First-principles data

Task: estimate the HSE06 result for a (100) slab of cubic ordered In₀.₂₅Al₀.₇₅P (space group P4̄3m) (outermost layer Al (out of InAl), subsurface 2 P, from the bulk band edges).
Answer: surface EA 4.13 eV

Task: estimate the HSE06 result for a (112̄0) slab of rhombohedral Ca₂ZrSnO₆ (space group R3) (outermost layer O, subsurface O and O, from the bulk band edges).
Answer: surface EA 1.48 eV

Q: What does HSE06 give for a (112̄0) slab of rhombohedral LiSr₃SbO₆ (space group R3̄c) (outermost layer 2 Sr, subsurface 2 O, from the bulk band edges)?
A: The surface EA is -0.46 eV.

Q: What does r2SCAN give for a (101) slab of Ruddlesden–Popper Sr₃Ti₂O₇ (outermost layer half a layer of O, subsurface TiO, O and Sr, from the bulk band edges)?
A: The surface EA is 2.98 eV.

Q: What does HSE06 give for a (001) slab of monoclinic C₄H₈K₂N₄NiO₁₀ (space group P2₁/c) (outermost layer H (out of H₂ON), subsurface HO, half a layer of O, half a layer of O, N, K, HON (out of H₂ON) and C, from the bulk band edges)?
A: The surface EA is 2.04 eV.

Q: What does r2SCAN+U give for a (111) slab of cubic Sr₂NiTeO₆ (space group Fm3̄m) (outermost layer half a layer of Ni, subsurface SrO₃, from the bulk band edges)?
A: The surface EA is 2.50 eV.

Q: What does rVV10 give for a 2D sheet of monoclinic Al₂Te₅ (space group C2/m) (3-layer)?
A: The surface EA is 3.98 eV.

Q: What does r2SCAN+rVV10 give for a (023) slab of monoclinic GeNTe (space group C2/m) (outermost layer half a layer of Te, subsurface Ge, Ge, 2 Te and Ge, from the bulk band edges)?
A: The surface EA is 3.86 eV.